First-principles data

We ran r2SCAN meta-GGA on Ti2CrRh2CoAl2 in #115 and found that its density of states within about 0.4 eV of the Fermi level is 0.574 states/eV per atom and its largest spin moment on one atom is 2.568 μB.
We ran vdW-DF2 on a neutral vacant Mo site in MoCr2 in #227 (24-atom cell) and found that its density of states within about 0.4 eV of the Fermi level is 1.136 states/eV per atom.
When Ge substituting for Sb in Ba2Mg4Sn3Sb in #115 (1 in 4) is calculated with HSE06 hybrid DFT (remark: doubtful), the density of states within about 0.4 eV of the Fermi level is 0.214 states/eV per atom.
We ran r2SCAN meta-GGA on neutral He at an interstitial site in Ti6NbBi in #38 (32-atom cell) and found that its density of states within about 0.4 eV of the Fermi level is 1.089 states/eV per atom.